When InZnPS (R3m) is calculated with PET-OMAD-S (machine-learned potential), the elastic constant C$_{44}$ is 25.94 GPa, the polycrystalline Poisson's ratio ν (Hill average) is 0.299, the longitudinal wave velocity of the polycrystalline aggregate is 4.909 km/s, the isotropic aggregate V$_{S}$ is 2.630 km/s and the Debye temperature from elastic constants is 309.4 K.
We ran MACE-MPA-0 (machine-learned potential) on SrNiMnGe$_{2}$ (strontium nickel manganese germanide) (I$\bar{4}$m2) and found that its elastic constant C$_{44}$ is 50.35 GPa, its polycrystalline Poisson's ratio ν (Hill average) is 0.256, its longitudinal wave velocity of the polycrystalline aggregate is 4.421 km/s, its isotropic aggregate V$_{S}$ is 2.532 km/s and its Debye temperature from elastic constants is 315.5 K.
When Cu2ScAlO4 (R-3m) (1 + 1 superlattice) is calculated with MACE-MPA-0+D3(BJ) (machine-learned potential), the elastic constant C$_{44}$ is 27.88 GPa, the polycrystalline Poisson's ratio ν (Hill average) is 0.338, the longitudinal wave velocity of the polycrystalline aggregate is 6.797 km/s, the isotropic aggregate V$_{S}$ is 3.366 km/s and the Debye temperature from elastic constants is 499.3 K.
We ran PET-OMat-S (machine-learned potential) on the Nb-Au compound Nb$_{2}$Au (I4/mcm) and found that its elastic constant C$_{44}$ is 52.86 GPa, its polycrystalline Poisson's ratio ν (Hill average) is 0.379, its longitudinal wave velocity of the polycrystalline aggregate is 4.532 km/s, its isotropic aggregate V$_{S}$ is 2.004 km/s and its Debye temperature from elastic constants is 254.0 K.
When the Ca-V-Ga compound CaV$_{2}$Ga$_{4}$ (I4/mmm) is calculated with PET-OMAD-S (machine-learned potential), the elastic constant C$_{44}$ is 65.07 GPa, the polycrystalline Poisson's ratio ν (Hill average) is 0.233, the longitudinal wave velocity of the polycrystalline aggregate is 5.591 km/s, the isotropic aggregate V$_{S}$ is 3.299 km/s and the Debye temperature from elastic constants is 432.9 K.
When CrIn12 (Im-3) is calculated with DFT (PBEsol) (remark: not the ground state), the elastic constant C$_{44}$ is 11.71 GPa, the largest on-site spin moment is 3.598 μ_B, the polycrystalline Poisson's ratio ν (Hill average) is 0.377, the longitudinal wave velocity of the polycrystalline aggregate is 2.838 km/s, the isotropic aggregate V$_{S}$ is 1.261 km/s and the Debye temperature from elastic constants is 146.7 K.
When Al3NPAs (P3m1) is calculated with DFT (PBEsol), the elastic constant C$_{44}$ is 36.90 GPa, the polycrystalline Poisson's ratio ν (Hill average) is 0.323, the empirically estimated Vickers hardness is 5.699 GPa, the longitudinal wave velocity of the polycrystalline aggregate is 6.756 km/s, the isotropic aggregate V$_{S}$ is 3.454 km/s and the Debye temperature from elastic constants is 443.1 K.
We ran SevenNet-0 (machine-learned potential) on FeCo2Ga (P4/mmm) and found that its elastic constant C$_{44}$ is 100.3 GPa, its polycrystalline Poisson's ratio ν (Hill average) is 0.314, its longitudinal wave velocity of the polycrystalline aggregate is 5.115 km/s, its isotropic aggregate V$_{S}$ is 2.666 km/s and its Debye temperature from elastic constants is 391.8 K.